Computed values

Mg3RhPd2 in P4/mmm
functional: r2SCAN
energy above the hull (EAH): 9 meV atom⁻¹
energy of cohesion: 3.80 eV atom⁻¹
D(EF): 0.27 per eV per atom
γ_bare: 3.78 mJ/(mol K²)
density: 7.03 g cm⁻³

TeO2 in Pbcn
functional: a learned potential, harmonic, at constant volume, without any electrons' part, on a structure that the potential relaxed and DFT didn't
lattice specific heat Cv at 298 K (harmonic phonons, ML potential): 56.7 J/(mol K)
experiment: TeO2 (P41212): heat capacity 66.5 J/(mol K) (298 K)